Simulation summary

Compound, Symmetry, System, Theory, Remark, Result, experimental value
NiBaP2O7, "P-1, triclinic", 300 K, r²SCAN+U, -, "median vg of heat-carrying phonons along the κ_max direction 1.9 km s⁻¹; median phonon lifetime (heat-carrying modes, κ_max direction) 5.8 ps", -
Cs2LiAsS4, Fddd, -, HSE06, -, computed band gap 3.3 eV, -
ZrSiO4, I41/amd, -, r²SCAN, -, "fraction of the positive contribution to thermal expansion canceled by modes with negative Grüneisen parameters at room temperature (r2SCAN) 15 %; αV/3 at room temperature (r2SCAN, full QHA) 2.9 10⁻⁶/K; average αK_T from 300 to 1000 K calculated with r²SCAN 2.62 MPa/K", "linear thermal expansion coefficient 4.2 10⁻⁶/K (zircon, 273 to 1273 K, mean over range)"
CoBiBa2O5, "Ima2, orthorhombic", -, r²SCAN+U, -, formation energy per atom -2.1 eV/atom, -
AuRuV, "P4/nmm, tetragonal", -, r²SCAN, -, elastic tensor component C11 310 GPa; elastic tensor component C12 126 GPa; elastic tensor component C13 167 GPa; elastic tensor component C33 233 GPa; elastic tensor component C44 72.3 GPa; elastic tensor component C66 85.7 GPa, -
Nd3Tb(PO4)4, Cm, -, r²SCAN, -, hole eff. mass (b direction) 2.8 m0; effective mass of holes in the [10−1] direction 3.2 m0; effective mass of holes in the [101] direction 8.9 m0, -
Sc5Ga3Al, P63/mcm, -, r²SCAN, -, mean Bader basin volume V_Bader of Sc 12.8 Å³; mean Bader basin volume V_Bader of Ga 30.1 Å³; mean Bader basin volume V_Bader of Al 23.0 Å³, -
Pt2NiGe, Fmmm, -, r²SCAN, -, shear elastic modulus 62 GPa; E 169 GPa, -
MoZn35O36, "P3m1, trigonal", (0001)-oriented surface, r²SCAN, -, surface formation energy 1.1 J m⁻², -
Mg3BaGe2, "C2/m, monoclinic", -, r²SCAN, -, NN Mg–Ge separation 2.69 angstrom; NN Ba–Ge separation 3.43 angstrom, -
Au4Ba3Ge2, "C2/m, monoclinic", -, r²SCAN, -, total DOS at the Fermi energy calculated with SOC 0.57 per eV per atom, -
NiNb2, "Fmmm, orthorhombic", -, r²SCAN, -, lattice parameter along the a axis 3.555 angstrom; lattice parameter b 4.194 angstrom; c-axis lattice parameter 12.38 angstrom; density ρ 8.796 g/cm³; average nearest-neighbor distance ⟨dNN⟩ 2.610 angstrom, -
HfI, "P4/nmm, tetragonal", -, r²SCAN+D4, -, current spin polarisation (positive for majority spin) 0.00 %; square root of the Fermi-surface average of v_F² 2.64 10⁵ m/s; ωp (E ∥ a) 1.78 eV; plasma energy along the b direction 1.78 eV; plasma frequency ωp along c 1.35 eV; smallest principal plasma frequency 1.35 eV, -
Ga4Sb3As, "I-42m, tetragonal", holes, HSE06 + spin-orbit coupling, -, "Seebeck coefficient (1e+18 cm⁻³ doping, 900 K) 404 uV/K; Seebeck coefficient (1e+19 cm⁻³ doping, 900 K) 366 uV/K; Seebeck coefficient (1e+20 cm⁻³ doping, 900 K) 189 uV/K; Seebeck coefficient (1e+21 cm⁻³ doping, 900 K) 77 uV/K", -
Hf3TiO8, Cmmm, -, DD-r²SCANH, -, computed smallest direct gap 3.613 eV, -
MgZn3Se4, P-4m2, -, GGA-PBEsol, without LO-TO splitting, maximum zone-center phonon frequency (no LO-TO splitting) 329 cm-1, -